Computed values

Within PBE+U, Ba<sub>2</sub>Sr<sub>2</sub>Mn<sub>3</sub>O<sub>10</sub> (I4/mmm) is found to have a unit cell volume of 446.8 Å³ and a number of atoms in the cell of 34.
Within r²SCANh, Cu<sub>2</sub>InGaTe<sub>4</sub> (I-42m) is found to have a unit cell volume of 458.7 Å³ and a number of formula units Z of 2.